Calculations on LiCd$_{3}$InS$_{5}$ (#6) with r2SCAN+rVV10 yield a crystallographic density D$_{x}$ of 4.30 g cm⁻³, an energy relative to the most stable decomposition products of 83 meV/atom and an E$_{coh}$ per atom of 3.20 eV per atom.

Calculations on Au$_{2}$RuO$_{6}$ (#11) with r2SCAN yield a crystallographic density D$_{x}$ of 6.67 g cm⁻³, an E$_{coh}$ per atom of 3.74 eV per atom and a density of states at the Fermi energy of 0.171 per eV per atom.

With r2SCAN, we obtain for AgVI$_{3}$ (#148) a crystallographic density D$_{x}$ of 5.35 g cm⁻³, an energy relative to the most stable decomposition products of 26 meV/atom and an E$_{coh}$ per atom of 2.88 eV per atom.

Calculations on Yb$_{2}$Mo$_{3}$O$_{12}$ (#113) with r2SCAN yield a crystallographic density D$_{x}$ of 4.94 g cm⁻³, an energy relative to the most stable decomposition products of -34 meV/atom and an E$_{coh}$ per atom of 5.81 eV per atom.

With r2SCAN, we obtain for Mg$_{4}$V$_{2}$O$_{9}$ (#165) a crystallographic density D$_{x}$ of 3.83 g cm⁻³, an energy relative to the most stable decomposition products of 70 meV/atom and an E$_{coh}$ per atom of 5.57 eV per atom.

With r2SCAN+U+rVV10, we obtain for NaTiF$_{4}$ (#60) a crystallographic density D$_{x}$ of 3.13 g cm⁻³ and an energy relative to the most stable decomposition products of -25 meV/atom.

Calculations on nickel germanide (#141) with PBEsol yield a crystallographic density D$_{x}$ of 8.669 g cm⁻³, an average nearest-neighbor distance ⟨d$_{NN}$⟩ of 2.518 angstrom, an a-axis length of 3.561 angstrom, a lattice parameter c of 7.933 angstrom and an average Ge-site bond length (12 nearest neighbors) of 2.616 angstrom.

With r2SCAN+U, we obtain for Cu$_{2}$ZnMnIn$_{2}$O$_{6}$ (#6) a crystallographic density D$_{x}$ of 6.29 g cm⁻³ and an energy relative to the most stable decomposition products of 80 meV/atom.

With r2SCAN, we obtain for RbC$_{6}$ (#191) a crystallographic density D$_{x}$ of 2.87 g cm⁻³, an energy relative to the most stable decomposition products of 50 meV/atom, an E$_{coh}$ per atom of 6.64 eV per atom and a density of states at the Fermi energy of 0.31 per eV per atom.

With r2SCAN+rVV10, we obtain for Se$_{0.72}$In$_{0.14}$Ag$_{0.09}$As$_{0.05}$ glass (remark: a learned potential made the glass) a mass density ρ$_{m}$ of 5.26 g cm⁻³.

Calculations on FeCo$_{2}$Ni$_{3}$Pt$_{3}$ (#5) with r2SCAN yield a crystallographic density D$_{x}$ of 13.76 g cm⁻³, an energy relative to the most stable decomposition products of 48 meV/atom and a density of states at the Fermi energy of 0.72 per eV per atom.

Calculations on hafnium oxynitride glass (HfO$_{0.819}$N$_{0.787}$) with r2SCAN+rVV10 (remark: a learned potential made the glass) yield a mass density ρ$_{m}$ of 10.1 g cm⁻³.